{"compound": "Ba2GeTe2S2", "space_group": "P21/m", "method": "r²SCAN+rVV10 and r²SCAN", "electron polaron coupling constant α": 1.77, "polaron binding energy for electrons [meV]": 34, "polaronic electron mass [m₀]": 0.73, "dimensionless Fröhlich hole–phonon coupling constant": 1.72, "E_bind of the hole polaron [meV]": 34, "hole effective mass including the polaron correction [m₀]": 0.81}
{"compound": "triclinic (H₃O)(HF)₃F", "space_group": "P-1, no. 2", "method": "r²SCAN+rVV10 shifted to the HSE06 gap", "long-wavelength refractive index": 1.35, "ε_inf": 1.81, "index of refraction at 589 nm": 1.35, "birefringence in the long-wavelength limit": 0.092, "birefringence Δn at 589 nm": 0.093, "reciprocal dispersive power": 130}
{"compound": "cubic ScMgIr₄", "space_group": "F-43m, no. 216", "system": "Mössbauer hyperfine parameters of 193Ir", "method": "r2SCAN", "Ir isomer shift δ (vs. Ir metal) [mm/s]": 1.06}
{"compound": "CaCoF5", "space_group": "Cm", "method": "r²SCAN+U", "absolute value of the nuclear quadrupole coupling constant of cobalt [MHz]": 191, "highest pure quadrupole resonance frequency of cobalt [MHz]": 40.4}
{"compound": "hexagonal Ba₂Mg₂GeSi", "space_group": "P-6m2, no. 187", "method": "r²SCAN shifted to the HSE06 gap", "calculated absorption onset relative to the band gap [eV]": 0.25, "direct-transition absorption onset at α = 10 × 10⁴ cm⁻¹ [eV]": 0.99, "direct-transition absorption coefficient α(589 nm) [per μm]": 47, "limiting efficiency of a 0.5-micrometre-thick solar cell based on the direct absorption spectrum [%]": 3.4}
{"compound": "2H-SiC", "space_group": "P63mc", "system": "interstitial Si", "method": "r²SCAN with HSE06 band edges", "(3+/4+) thermodynamic transition level above the valence band edge [eV]": 0.14, "(3+/4+) thermodynamic transition level below the conduction band edge [eV]": 3.02, "(2+/3+) thermodynamic transition level above the valence band edge [eV]": 0.99, "(2+/3+) thermodynamic transition level below the conduction band edge [eV]": 2.17, "(0/2+) thermodynamic transition level above the valence band edge [eV]": 2.48, "(0/2+) thermodynamic transition level below the conduction band edge [eV]": 0.69}
{"compound": "monoclinic ordered Ta₂.₅Nb₂.₅Mo", "space_group": "C2/m, no. 12", "method": "r2SCAN", "5d orbital population per Ta atom (occupied states)": 3.9, "occupied Ta 5d band centre relative to E_F [eV]": -1.77, "4d orbital population per Nb atom (occupied states)": 4.3, "occupied Nb 4d band centre relative to E_F [eV]": -1.77, "4d orbital population per Mo atom (occupied states)": 5.3, "occupied Mo 4d band centre relative to E_F [eV]": -1.93}
{"compound": "tetragonal TaTiPt₂", "space_group": "P4/mmm, no. 123", "method": "PET-OMat-S (machine-learned potential)", "ΔE_f [eV/atom]": -0.66}
{"compound": "monoclinic AgMnAs₂O₇", "space_group": "C2, no. 5", "method": "r²SCAN+U", "second-order elastic constant C46 [GPa]": -17.2}
{"compound": "Cu3AsSe4", "space_group": "I-42m", "method": "LDA", "DOS near E_F (about ±0.2 eV) [states/eV per atom]": 0.330}
{"compound": "monoclinic AlAsSe₄", "space_group": "C2/c, no. 15", "method": "r²SCAN+rVV10", "ΔE_f [eV/atom]": -0.36}
{"compound": "monoclinic KCdI₂Br", "space_group": "P2₁/m, no. 11", "method": "r²SCAN+rVV10", "minimum Cd–Br interatomic distance [angstrom]": 2.66, "minimum Cd–I interatomic distance [angstrom]": 2.93, "minimum K–Br interatomic distance [angstrom]": 3.18}